Calculated properties

Q: What does r2SCAN give for tetragonal Ga1 Ge3 Ni4 Sc2 in P-4m2?
A: The volume per atom is 15 Å³ per atom.

Task: estimate the r2SCAN result for Y2Sc in P-62m.
Answer: volume per atom 31 Å³ per atom